DFT results

HSE predicts that YInS2 in R3m has a unit cell volume (hexagonal axes, Z = 3) of 311.2 Å³.

r2SCAN+rVV10 gives TlPbSeCl in P4/mmm a unit cell volume of 120.8 Å³ and a number of atoms in the cell of 4.

r²SCAN gives Y3MnCo8 in R-3m a unit cell volume (hexagonal axes) of 535.3 Å³ and a number of atoms in the cell of 36.

HSE gives Y2NiF8 in C2/m a cell volume of 289.3 Å³ and a number of formula units Z of 2.

r²SCAN gives MgZn3S2Te2 in R3m a conventional cell volume (hexagonal axes, 24 atoms) of 598.8 Å³ and a volume per atom of 24.95 Å³.

GGA-PBE gives Ga2NP in P3m1 a conventional cell volume (Z = 1) of 64.44 Å³.

r2SCAN+rVV10 predicts that tetragonal SrSnO3 in I4/mcm has a unit cell volume (20 atoms) of 263.0 Å³ and a volume per atom of 13.15 Å³.

GGA-PBEsol gives Ni6In2N in Fm-3m a unit cell volume (Z = 4) of 421.9 Å³ and a volume per atom of 11.72 Å³.

r2SCAN+rVV10 predicts that Cs2SnWN4 in Imm2 has a conventional cell volume of 410.4 Å³ and a number of formula units Z of 2.

r²SCAN predicts that PtSi2 in Cmce has a unit cell volume (12 atoms) of 186.0 Å³.

PET-OMat-S (machine-learned potential) gives Rh4NiCu in P3m1 a volume of the unit cell (6 atoms) of 80.28 Å³.

HSE predicts that ordered Mg0.25Hg0.25Zn0.5Se0.25S0.75 in Cm has a volume of the conventional unit cell (16 atoms) of 366.1 Å³.

r²SCAN gives Pr7Hf3H3Se15 in P6_3/m a cell volume (Z = 2) of 1276 Å³ and a volume per atom of 22.79 Å³.

r2SCAN+rVV10 predicts that Zn3O2Se in Cmc2_1 has a conventional cell volume (24 atoms) of 348.0 Å³.

r2SCAN+rVV10 predicts that Cu3CdAs4 in I-42m has a unit cell volume of 333.4 Å³ and a number of atoms in the cell of 16.

r2SCAN+rVV10 gives Tl2YbP2S7 in C2/m a unit cell volume (48 atoms) of 1179 Å³.

GGA-PBEsol predicts that BaSrPb2 in Pm has a volume of the unit cell of 151.6 Å³ and a number of atoms in the cell of 4.

MACE-MPA-0 (machine-learned potential) predicts that MgYPd5AsP in P4mm has a cell volume V (Z = 1) of 149.4 Å³.

HSE gives hexagonal ZrO a cell volume V of 76.14 Å³ and a number of atoms in the cell of 6.

PET-OMat-S (machine-learned potential) predicts that Hf2ZrMoO8 in Pmm2 has a unit cell volume of 132.5 Å³, a number of formula units Z of 1 and a volume per atom of 11.04 Å³.

r²SCAN predicts that Zr3Co4Ge4 in Immm has a unit cell volume (Z = 2) of 325.0 Å³.

r2SCAN+U gives MgVO3 in Pnma a unit cell volume of 190.6 Å³ and a number of formula units Z of 4.

r2SCAN+D3(BJ) predicts that Cd2AlNO2 in Cmc2_1 has a unit cell volume of 328.5 Å³, a number of formula units Z of 4 and a volume per atom of 13.69 Å³.

GGA-PBE gives TaNbCN in Pmm2 a unit cell volume (Z = 1) of 44.98 Å³.